- B20 osmium monosilicide: DFT-PBEsol cell volume (Z = 4) 107.1 Å³
- TlCaF₅ (P4/mmm): DFT-r2SCAN cell volume 84.84 Å³, number of formula units Z 1
- PdNi2CuIn6 (Pm): SevenNet-0 (machine-learned potential) cell volume (10 atoms) 191.3 Å³
- Ir3RhSn2 (Pmn21): DFT-PBEsol cell volume (12 atoms) 188.9 Å³
- cubic perovskite rubidium cadmium chloride: DFT-PBE cell volume (5 atoms) 146.3 Å³, volume per atom 29.26 Å³
- Sr₃S₂I₂ (C2/m): r2SCAN+rVV10 cell volume (Z = 2) 495.5 Å³
- Zn₂SSe (P4̄m2): DFT-PBEsol cell volume (4 atoms) 82.95 Å³
- ZrRe₂O₈ (P3̄m1): DFT (LDA) cell volume (Z = 1) 174.6 Å³, volume per atom 15.87 Å³
- MgNiIn (Pnma): DFT-r2SCAN cell volume 225.5 Å³, number of formula units Z 4
- BaCaBeSb₂ (Cmc2₁): DFT-PBEsol cell volume 578.1 Å³, number of formula units Z 4
- Hg₃SeTe₂ (Imm2): DFT-PBEsol cell volume (Z = 2) 391.9 Å³, volume per atom 32.66 Å³
- Na₂HgO₂ (I4/mmm): DFT-r2SCAN cell volume 152.3 Å³, number of atoms in the cell 10, volume per atom 15.23 Å³
- Pt₁₆BiAs (C2/m): DFT-HSE06 cell volume 563.5 Å³, number of atoms in the cell 36, volume per atom 15.65 Å³
- RbK2Br3 (P-3m1): PET-MAD-S 1.6 (machine-learned potential) cell volume 227.4 Å³, number of formula units Z 1, volume per atom 37.90 Å³
- chalcopyrite cadmium germanium arsenide: SCAN cell volume (Z = 4) 402.6 Å³
- Sr3Sc4O9 (R-3m): rigid-ion Morse (force field) cell volume (hexagonal axes) 679.5 Å³, number of formula units Z 3
- Sn₄SeSTe₂ (P2/m): DFT-PBEsol cell volume (8 atoms) 222.9 Å³
- GaAl₂As₃ (I4̄m2): DFT-PBE cell volume (12 atoms) 283.4 Å³
- SrSeO3 (P21/c): DFT-r2SCAN cell volume (Z = 4) 320.0 Å³, volume per atom 16.00 Å³
- GaCrO₄ (Cmcm): r2SCAN+U cell volume (24 atoms) 267.1 Å³, volume per atom 11.13 Å³
- BiAsTe₂S (P2/m): r2SCAN+D3(BJ) cell volume 290.0 Å³, number of atoms in the cell 10
- Pd8SnSb2 (C2/m): PET-MAD-S 1.6 (machine-learned potential) cell volume 369.0 Å³, number of atoms in the cell 22
- NaCl-type strontium oxide: DFT (LDA) cell volume 130.0 Å³, number of formula units Z 4
- TiVSb (Pnma): DFT-r2SCAN cell volume 215.0 Å³, number of atoms in the cell 12
- MgBeS₄ (P2₁/c): PET-OMAD-S (machine-learned potential) cell volume 191.8 Å³, number of formula units Z 2, volume per atom 15.98 Å³
- cubic scandium nitride: DFT-PBEsol cell volume (Z = 4) 89.03 Å³
- NiWO4 (P2/c): PET-OMat-S (machine-learned potential) cell volume 134.6 Å³, number of atoms in the cell 12
- IrSnSe₄ (P1̄): r2SCAN+D3(BJ) cell volume (6 atoms) 138.8 Å³, volume per atom 23.13 Å³
- LaCuSe2 (C2/m): DFT-PBEsol cell volume (16 atoms) 399.1 Å³, volume per atom 24.94 Å³
- LuYO₃ (R3c): r2SCAN+rVV10 cell volume (hexagonal axes, Z = 6) 417.6 Å³
- Ni₂Mn₃F₁₀ (C2/m): r2SCAN+U cell volume 360.3 Å³, number of formula units Z 2, volume per atom 12.01 Å³
- GeSi6C7 (R3m): optB88-vdW cell volume (hexagonal axes, Z = 3) 499.3 Å³